## uranium iron selenide (UFeSe₃) (Cmcm)
PBEsol+SOC results
remark: doubtful; other calculations of this phase find no net moment
net moment: 2.06 μB/formula unit

## FeCo5Au2N2 (I4/mmm)
DFT (PBEsol) results
remark: another spin order may be lower
net magnetic moment: 9.30 μB/formula unit

## zinc gold rhodium oxide (ZnAu₂RhO₄) (P2/m)
DFT (r2SCAN) results
total spin moment: 0.00 μB per formula unit

## rubidium thallium cadmium fluoride (Rb₃TlCd₂F₉) (P-3m1)
DFT (r2SCAN) results
magnetic moment per formula unit: 0.00 μB

## strontium cobalt nitride (SrCoN) (Pbcm)
DFT (PBEsol) results
remark: the magnetic order is undecided
total magnetic moment: 0.00 μB/formula unit

## BeLaMn₁₂ intermetallic (Fm-3c)
DFT (PBE) results
magnetic moment: 0.00 μB/formula unit

## Al₃CO₂ (P1)
r2SCAN+rVV10 results
total spin moment: 0.00 μB per formula unit

## tantalum cobalt arsenide (Ta₂CoAs) (P2₁/m)
DFT (r2SCAN) results
total spin moment: 0.71 μB per formula unit

## nickel selenide (NiSe) (R-3m)
DFT (PBE) results
total spin moment: 0.00 μB/formula unit

## titanium vanadium oxide (Ti₃VO₈) (Cm)
WC results
remark: another spin order may be lower
total magnetization per formula unit: 1.00 μB

## Co₂PtNi intermetallic (Pmmm)
DFT (PBEsol) results
remark: another spin order may be lower
net magnetic moment: 4.48 μB/formula unit

## Sc₅Co₂Au intermetallic (I4/mcm)
DFT (r2SCAN) results
total magnetic moment per formula unit: 0.00 μB